Calculated properties

Calculations on Pt5Cu4Zn (space group P4/mmm) with DFT-r2SCAN yield an unscreened intraband plasma energy of 6.65 eV, a lowest principal unscreened plasma frequency of 5.82 eV, a −ε1/ε2 at 633 nm of 0.63, a fraction of incident sunlight absorbed by an opaque specimen of 31 %, a visible transmittance T_vis at a film thickness of 10 nm of 29 % and a width of the hyperbolic frequency range of 0.00 eV. Calculations on Cu7GaSi2 (space group I4/mmm) with DFT-r2SCAN yield an unscreened intraband plasma energy of 7.28 eV, a lowest principal unscreened plasma frequency of 5.07 eV, a lowest plasmon energy ħω_pl of 2.67 eV, a transparency bandwidth above the plasmon resonance of 0.00 eV, a −ε1/ε2 at 633 nm of 3.4 and a fraction of incident sunlight absorbed by an opaque specimen of 22 %. With DFT-r2SCAN, we obtain for protactinium (Pa) (space group I4/mmm) an unscreened intraband plasma energy of 8.71 eV, a lowest principal unscreened plasma frequency of 8.38 eV, a lowest plasmon energy ħω_pl of 14.44 eV, a −ε1/ε2 at 633 nm of 0.83, a fraction of incident sunlight absorbed by an opaque specimen of 23 % and a visible transmittance T_vis at a film thickness of 10 nm of 13 %. Calculations on NiPt3B2 (space group Pm) with DFT-r2SCAN yield an unscreened intraband plasma energy of 5.24 eV, a lowest principal unscreened plasma frequency of 4.43 eV, a lowest plasmon energy ħω_pl of 23.05 eV, a fraction of incident sunlight absorbed by an opaque specimen of 47 %, a visible transmittance T_vis at a film thickness of 10 nm of 28 % and a width of the hyperbolic frequency range of 0.00 eV. Calculations on Sc3NiPd (space group P21/m) with DFT-r2SCAN yield an unscreened intraband plasma energy of 2.38 eV, a lowest principal unscreened plasma frequency of 1.92 eV, a lowest plasmon energy ħω_pl of 12.21 eV, a −ε1/ε2 at 633 nm of 0.12, a fraction of incident sunlight absorbed by an opaque specimen of 46 % and a visible transmittance T_vis at a film thickness of 10 nm of 33 %. With DFT-r2SCAN, we obtain for WRhB (space group Cmcm) an unscreened intraband plasma energy of 5.07 eV, a lowest principal unscreened plasma frequency of 4.13 eV, a −ε1/ε2 at 633 nm of 0.19, a fraction of incident sunlight absorbed by an opaque specimen of 35 %, a visible transmittance T_vis at a film thickness of 10 nm of 16 % and a width of the hyperbolic frequency range of 0.00 eV. With DFT-r2SCAN, we obtain for Y3Mg3AuAl2 (space group P-62m) an unscreened intraband plasma energy of 3.02 eV, a lowest principal unscreened plasma frequency of 1.88 eV, a lowest plasmon energy ħω_pl of 12.18 eV, a −ε1/ε2 at 633 nm of 0.38, a fraction of incident sunlight absorbed by an opaque specimen of 39 % and a visible transmittance T_vis at a film thickness of 10 nm of 26 %. Calculations on Sc2ZrAlO (space group P4/mmm) with DFT-r2SCAN yield an unscreened intraband plasma energy of 3.77 eV, a lowest plasmon energy ħω_pl of 9.36 eV, a fraction of incident sunlight absorbed by an opaque specimen of 47 %, a visible transmittance T_vis at a film thickness of 10 nm of 19 %, a width of the hyperbolic frequency range of 0.00 eV and a mean ε2 over 800–2500 nm (interband only, no Drude term) of 20. With DFT-r2SCAN, we obtain for LaIrSiN (space group P4/nmm) an unscreened intraband plasma energy of 3.82 eV, a lowest principal unscreened plasma frequency of 3.73 eV, a lowest plasmon energy ħω_pl of 1.03 eV, an onset of interband transitions of 1.23 eV, a transparency bandwidth above the plasmon resonance of 0.20 eV and a fraction of incident sunlight absorbed by an opaque specimen of 64 %. Calculations on Li2Ta3N5 (space group C2/m) with DFT-r2SCAN yield an unscreened intraband plasma energy of 3.73 eV, a lowest principal unscreened plasma frequency of 2.58 eV, a lowest plasmon energy ħω_pl of 1.76 eV, a transparency bandwidth above the plasmon resonance of 0.00 eV, a fraction of incident sunlight absorbed by an opaque specimen of 52 % and a visible transmittance T_vis at a film thickness of 10 nm of 60 %. Calculations on LaNiPdGa (space group P-3m1) with DFT-r2SCAN yield an unscreened intraband plasma energy of 4.56 eV, a lowest principal unscreened plasma frequency of 3.30 eV, a lowest plasmon energy ħω_pl of 12.35 eV, a −ε1/ε2 at 633 nm of 0.02, a fraction of incident sunlight absorbed by an opaque specimen of 41 % and a visible transmittance T_vis at a film thickness of 10 nm of 33 %. Calculations on YAu8Zn4 (space group I4/mmm) with DFT-r2SCAN yield an unscreened intraband plasma energy of 5.92 eV, a lowest principal unscreened plasma frequency of 5.84 eV, a −ε1/ε2 at 633 nm of 1.4, a fraction of incident sunlight absorbed by an opaque specimen of 25 %, a visible transmittance T_vis at a film thickness of 10 nm of 30 % and a width of the hyperbolic frequency range of 0.00 eV.